DFT results

Ba2 Bi1 N1 Rh1 (space group No. 123)
functional: r²SCAN+rVV10
ΔE_hull: 77 meV atom⁻¹
energy of cohesion: 4.28 eV/atom
DOS at E_F: 0.39 per eV per atom
band value of the electronic specific heat coefficient: 4.60 mJ/(mol K²)
density: 7.22 g/cc
heat of formation with spin-orbit effects included: -0.770 eV/atom

HfCr2 (space group Fd-3m)
functional: r2SCAN
ΔE_hull: 85 meV atom⁻¹
energy of cohesion: 4.36 eV/atom
DOS at E_F: 0.43 per eV per atom
band value of the electronic specific heat coefficient: 3.06 mJ/(mol K²)
density: 9.96 g/cc
heat of formation with spin-orbit effects included: 0.081 eV/atom
observed: HfCr2 (C14, P63/mmc): density = 10.2 g/cm³

Ge2 Ru1 Sm2 (space group No. 12)
functional: r2SCAN
DOS at E_F: 0.56 per eV per atom
band value of the electronic specific heat coefficient: 6.65 mJ/(mol K²)
density: 8.40 g/cc
total magnetic moment without the 4f contribution: 0.29 μB per formula unit

Zn5Al3 (space group R-3m)
functional: r2SCAN
ΔE_hull: 33 meV atom⁻¹
energy of cohesion: 2.23 eV/atom
DOS at E_F: 0.28 per eV per atom
band value of the electronic specific heat coefficient: 5.36 mJ/(mol K²)
density: 5.60 g/cc

ordered CuIn0.5Al0.5O2 (space group No. 12)
functional: PET-OMAD-S (machine-learned potential)
lowest zone-center optical phonon frequency (negative if imaginary): 96.96 1/cm
average linear CTE at room temperature: 6.136 10⁻⁶/K
thermodynamic Grüneisen parameter γ_th at room temperature: 0.977
molar heat capacity at constant pressure and 300 K: 77.40 J/(mol K)
entropy at 298.15 K: 84.40 J/(mol K)

K1 O3 V1 (space group No. 57)
functional: r²SCAN, harmonic, at constant volume
C_V(298 K) from r2SCAN harmonic phonons: 95.5 J/(mol K)

Hf3 N6 W1 (space group No. 73)
functional: PET-MAD, harmonic, at constant volume, on a structure that the potential relaxed and DFT didn't
harmonic heat capacity at 298 K by a learned potential: 185 J/(mol K)

B4 Cr1 Mg1 Mn2 (space group No. 47)
functional: PBEsol+DMFT
electronic heat capacity coefficient: 14.456 mJ/(mol K²)

F1 La5 P4 (space group No. 79)
functional: r²SCAN+rVV10
ΔE_hull: 24 meV atom⁻¹
energy of cohesion: 5.67 eV/atom
DOS at E_F: 0.33 per eV per atom
band value of the electronic specific heat coefficient: 7.9 mJ/(mol K²)
density: 5.31 g/cc

B1 Ga3 P4 (space group No. 115)
functional: PET-OMAD-S (machine-learned potential)
lowest zone-center optical phonon frequency (negative if imaginary): 87.67 1/cm
average linear CTE at room temperature: 4.554 10⁻⁶/K
thermodynamic Grüneisen parameter γ_th at room temperature: 0.681
molar heat capacity at constant pressure and 300 K: 166.16 J/(mol K)
entropy at 298.15 K: 182.40 J/(mol K)

GdFeO3-type YTiO3
functional: r²SCAN+U, quasi-harmonic to first order, at constant pressure, with the electrons' part, if any
isobaric heat capacity Cp at room temperature from r2SCAN with a Hubbard U correction: 101.0 J/(mol K)

Au1 Ni1 Pd4 (space group No. 47)
functional: r2SCAN
ΔE_hull: 39 meV atom⁻¹
energy of cohesion: 4.09 eV/atom
DOS at E_F: 0.90 per eV per atom
band value of the electronic specific heat coefficient: 12.66 mJ/(mol K²)
density: 12.7 g/cc
heat of formation with spin-orbit effects included: -0.017 eV/atom

Rh1 Si2 Ti1 (space group No. 62)
functional: r2SCAN
ΔE_hull: 62 meV atom⁻¹
energy of cohesion: 5.62 eV/atom
DOS at E_F: 0.46 per eV per atom
band value of the electronic specific heat coefficient: 4.36 mJ/(mol K²)
density: 6.12 g/cc

NaTiS2 (space group P-3m1)
functional: PBEsol+DMFT
electronic heat capacity coefficient: 9.060 mJ/(mol K²)

Co1 Ir2 W1 (space group No. 40)
functional: PBEsol+DMFT
electronic heat capacity coefficient: 9.580 mJ/(mol K²)

Ca1 Mg1 Sn1 (space group No. 129)
functional: r2SCAN
phonon contribution to the entropy (T = 50 K): 11.7 J/(mol K)
phonon contribution to the entropy (T = 100 K): 38.1 J/(mol K)
phonon contribution to the entropy (T = 200 K): 79.8 J/(mol K)
phonon contribution to the entropy (T = 298 K): 107.4 J/(mol K)
phonon contribution to the entropy (T = 600 K): 158.4 J/(mol K)
phonon contribution to the entropy (T = 1000 K): 196.2 J/(mol K)

Ti6Sb2S (space group P-62m)
functional: r2SCAN
ΔE_hull: 27 meV atom⁻¹
energy of cohesion: 4.76 eV/atom
DOS at E_F: 0.89 per eV per atom
band value of the electronic specific heat coefficient: 18.81 mJ/(mol K²)
density: 6.07 g/cc
heat of formation with spin-orbit effects included: -0.743 eV/atom

As7 In24 Mo1 Te24 (space group No. 8), element: Mo
functional: a learned potential, harmonic, on a structure that the potential relaxed and DFT didn't
edge ratio ν_high/ν_low of the lowest-lying vibrational band gap predicted by an ML potential (1 for a gapless spectrum): 1.03
ZPE (MLIP): 21.8 meV atom⁻¹
S_vib (298 K, MLIP): 2481 J/(mol K)
Mo phonon band center (MLIP): 181 1/cm
1D u_rms (Mo, 298 K, ML potential): 0.093 angstrom

La1 Rh2 Sn2 (space group No. 129)
functional: r2SCAN
ΔE_hull: 0.0 meV atom⁻¹
energy of cohesion: 5.08 eV/atom
DOS at E_F: 0.63 per eV per atom
band value of the electronic specific heat coefficient: 7.40 mJ/(mol K²)
density: 8.86 g/cc
heat of formation with spin-orbit effects included: -0.812 eV/atom

ordered Ba0.25Sr0.75F2 (space group No. 221)
functional: r2SCAN
phonon contribution to the entropy (T = 50 K): 6.0 J/(mol K)
phonon contribution to the entropy (T = 100 K): 23.7 J/(mol K)
phonon contribution to the entropy (T = 200 K): 59.4 J/(mol K)
phonon contribution to the entropy (T = 298 K): 85.5 J/(mol K)
phonon contribution to the entropy (T = 600 K): 135.3 J/(mol K)
phonon contribution to the entropy (T = 1000 K): 172.8 J/(mol K)

C6 Ge3 Nb1 Ta2 (space group No. 156)
functional: PBEsol+DMFT
electronic heat capacity coefficient: 7.24 mJ/(mol K²)

Ir (space group P63/mmc)
functional: r2SCAN
Δ_SC: 0.19 meV
relative variation of the superconducting energy gap Δ: 31 %
London penetration length: 27 nm
coherence length: 500 nm
γ (with electron-phonon mass enhancement): 3.3 mJ/(K² mol of formula units)
N(E_F) for both spins: 0.95 per eV per atom
observed: Ir (A1, Fm-3m): Sommerfeld coefficient = 3.19 mJ/(mol K²)

ordered VReS1.5Te2.5 (space group No. 156), keeping the Mo2Re2S3Te5 lattice
functional: PBEsol+DMFT
electronic heat capacity coefficient: 32.352 mJ/(mol K²)

V2W2CN (space group I-4m2)
functional: PBEsol+DMFT
electronic heat capacity coefficient: 8.892 mJ/(mol K²)

Ru1 Ta2 W1 (space group No. 225)
functional: PBEsol
lowest zone-center optical phonon frequency (negative if imaginary): 164.9 1/cm
average linear CTE at room temperature: 5.216 10⁻⁶/K
thermodynamic Grüneisen parameter γ_th at room temperature: 1.723
molar heat capacity at constant pressure and 300 K: 96.44 J/(mol K)
entropy at 298.15 K: 131.96 J/(mol K)

Fe1 Mn4 (space group No. 87)
functional: PBEsol+DMFT
remark: not the ground state
electronic heat capacity coefficient: 33.265 mJ/(mol K²)

LaNiAsO6 (space group P6322)
functional: r²SCAN, quasi-harmonic to first order, at constant pressure, with the electrons' part, if any
heat capacity at constant pressure at room temperature (r2SCAN): 161.1 J/(mol K)

C6 Ti1 W3 Zr2 (space group No. 99), (100) biaxial strain, ε = +2%
functional: PBEsol+DMFT
remark: doubtful: differences from other cells or methods may come from unequal k-meshes, smearings or other settings
electronic heat capacity coefficient: 9.72 mJ/(mol K²)

Co3 La4 O10 (space group No. 42)
functional: r²SCAN+U
ΔE_hull: 24 meV atom⁻¹
DOS at E_F: 0.06 per eV per atom
band value of the electronic specific heat coefficient: 2.4 mJ/(mol K²)
density: 7.12 g/cc

La1 N3 Ta1 (space group No. 8)
functional: r2SCAN
phonon contribution to the entropy (T = 50 K): 9.0 J/(mol K)
phonon contribution to the entropy (T = 100 K): 30.0 J/(mol K)
phonon contribution to the entropy (T = 200 K): 70.5 J/(mol K)
phonon contribution to the entropy (T = 298 K): 104.0 J/(mol K)
phonon contribution to the entropy (T = 600 K): 178.5 J/(mol K)
phonon contribution to the entropy (T = 1000 K): 238.5 J/(mol K)

Mo1 Ta6 (space group No. 12)
functional: r2SCAN
ΔE_hull: 8 meV atom⁻¹
energy of cohesion: 7.69 eV/atom
DOS at E_F: 1.04 per eV per atom
band value of the electronic specific heat coefficient: 17.15 mJ/(mol K²)
density: 15.87 g/cc
heat of formation with spin-orbit effects included: -0.070 eV/atom

MoCo5Ga4 (space group P4/mmm)
functional: r2SCAN
ΔE_hull: 30 meV atom⁻¹
energy of cohesion: 4.20 eV/atom
DOS at E_F: 0.27 per eV per atom
band value of the electronic specific heat coefficient: 6.3 mJ/(mol K²)
density: 9.24 g/cc